crystal & symmetry & method & remark & result \\
\hline
monoclinic Sr$_{8}$CuGa$_{2}$ & C2/m, No. 12 & r²SCAN & - & elastic constant (C11) 23.7 GPa; elastic constant (C12) 13.0 GPa; elastic constant (C13) 11.8 GPa; elastic constant (C22) 37.0 GPa; elastic constant (C23) 13.8 GPa; elastic constant (C33) 31.4 GPa \\
monoclinic Pt$_{8}$SiB$_{2}$ & C2/m, No. 12 & r²SCAN & - & elastic constant (C11) 293 GPa; elastic constant (C12) 221 GPa; elastic constant (C13) 210 GPa; elastic constant (C22) 206 GPa; elastic constant (C23) 182 GPa; elastic constant (C33) 301 GPa \\
triclinic C$_{3}$H$_{9}$ClN$_{4}$O$_{7}$ & P$\bar{1}$, No. 2 & r²SCAN+rVV10 & - & elastic constant (C45) 1.4 GPa; elastic constant (C46) -1.0 GPa; elastic constant (C56) -1.8 GPa \\
monoclinic CaCuGe$_{2}$O$_{6}$ & C2/c, No. 15 & r²SCAN & elastically unstable & elastic constant (C11) 179 GPa; elastic constant (C12) 70.0 GPa; elastic constant (C13) 75.5 GPa; elastic constant (C22) 113 GPa; elastic constant (C23) 64.0 GPa; elastic constant (C33) 213 GPa \\
hexagonal MoMnP$_{2}$ & P6$_{3}$/mmc, No. 194 & r²SCAN & - & elastic constant (C11) 241 GPa; elastic constant (C12) 54.4 GPa; elastic constant (C13) 115 GPa; elastic constant (C33) 325 GPa; elastic constant (C44) 166 GPa \\
C32H32N2O2 & P-1 & r²SCAN+rVV10 & - & elastic constant (C44) 8.5 GPa; elastic constant (C55) 2.9 GPa; elastic constant (C66) 18.5 GPa; elastic constant (C14) -2.3 GPa; elastic constant (C15) 0.0 GPa; elastic constant (C16) 2.0 GPa \\
cubic Ba$_{2}$SrWO$_{6}$ & Fm$\bar{3}$m, No. 225 & r²SCAN & - & elastic constant (C11) 244 GPa; elastic constant (C12) 51.8 GPa; elastic constant (C44) 26.5 GPa \\
triclinic Sb$_{2}$S$_{6}$O$_{21}$ & P$\bar{1}$, No. 2 & r²SCAN+rVV10 & - & elastic constant (C44) 21.0 GPa; elastic constant (C55) 19.1 GPa; elastic constant (C66) 17.8 GPa; elastic constant (C14) -3.9 GPa; elastic constant (C15) -1.6 GPa; elastic constant (C16) -0.4 GPa \\
orthorhombic CaCr$_{2}$S$_{4}$ & Imma, No. 74 & r²SCAN & - & elastic constant (C44) 36.6 GPa; elastic constant (C55) 37.8 GPa; elastic constant (C66) 62.0 GPa \\
monoclinic BaMgSiS$_{4}$ & P2$_{1}$/m, No. 11 & r²SCAN & - & elastic constant (C11) 65.8 GPa; elastic constant (C12) 15.3 GPa; elastic constant (C13) 33.0 GPa; elastic constant (C22) 71.4 GPa; elastic constant (C23) 10.7 GPa; elastic constant (C33) 82.5 GPa \\
monoclinic Ba$_{2}$SrIn$_{2}$Sb$_{4}$ & C2/m, No. 12 & r²SCAN+rVV10 & - & elastic constant (C46) 0.1 GPa \\
Sc2C & P63/mmc & r²SCAN & elastically unstable & elastic constant (C11) 210 GPa; elastic constant (C12) 54.3 GPa; elastic constant (C13) -0.6 GPa; elastic constant (C33) 156 GPa; elastic constant (C44) -8.3 GPa \\